| Crystal | Space group | Case | Method | Coefficient of the T-linear term in the electronic heat capacity [mJ/(mol K²)] |
|---|---|---|---|---|
| Hf2Nb2B3 | C2/m | - | PBEsol+DMFT | 6.825 |
| FePdSi2Y | I-4m2 | (100) face, 5.9 Å thin film | PBEsol+DMFT | 28.560 |
| MoP4TaZr2 | Pmm2 | - | PBEsol+DMFT | 13.144 |
| Ba2CuO3 | Immm | - | PBEsol+DMFT | 1.986 |
| MgNbPt2 | P4/mmm | - | PBEsol+DMFT | 3.504 |
| Mo3S4Se2Te2W | P3m1 | P3m1 atomic arrangement with 8% mixed pairs | PBEsol+DMFT | 1.12 |
| MnAl | Pm-3m | - | PBEsol+DMFT | 43.38 |
| C3Ta2Ti2 | C2/m | - | PBEsol+DMFT | 4.480 |
| Cr3N2 | R-3m | [1-100] axis strained uniaxially by -2.4% | PBEsol+DMFT | 12.070 |
| IrCo2CuAl4 | R-3m | - | PBEsol+DMFT | 16.456 |
| HfTa3V4 | Cmmm | - | PBEsol+DMFT | 54.808 |
| CoPt3Ni3 | Imm2 | - | PBEsol+DMFT | 89.81 |
| AlCo5 | P4/mmm | - | PBEsol+DMFT | 73.26 |
| V2CuGa | Ama2 | - | PBEsol+DMFT | 11.616 |
| PtRu2Zr3 | P4/mmm | - | PBEsol+DMFT | 10.344 |
| MoTe2 | P21/m | at 0.5 GPa | PBEsol+DMFT | 3.123 |
| La2N2Ni2SiSn | P21/m | m/n superlattice, m = 2, n = 2 | PBEsol+DMFT | 8.976 |
| FeB-type SiTi | Pnma | - | PBEsol+DMFT | 1.342 |
| Co2Pd3 | R-3m | - | PBEsol+DMFT | 114.45 |
| CrW2 | C2/m | - | PBEsol+DMFT | 4.551 |
| CoLa2Sn | R3m | - | PBEsol+DMFT | 15.172 |
| HfOV2 | Cmmm | - | PBEsol+DMFT | 15.224 |
| Ti3Mn2Fe | P4/mmm | -3% biaxial strain in the (001) plane | PBEsol+DMFT | 12.768 |
| IrSiTi | Pnma | P = 5 GPa | PBEsol+DMFT | 6.630 |
| VPt | Pm-3m | - | PBEsol+DMFT | 30.42 |
| CoNZn3 | P4/mmm | - | PBEsol+DMFT | 8.710 |
| CoTa2 | I4/mcm | [110] axis strained uniaxially by +1.5% | PBEsol+DMFT | 6.060 |
| Co2PtNi2 | I4/mmm | - | PBEsol+DMFT | 88.50 |
| FeSTe | P2/m | - | PBEsol+DMFT | 7.803 |
| Cu2NiZn | Fm-3m | - | PBEsol+DMFT | 4.936 |
| CoIn2Sc3 | P4/mmm | (110) face, 4.5 Å thin film | PBEsol+DMFT | 10.854 |
| IrNi5 | Cmmm | - | PBEsol+DMFT | 41.178 |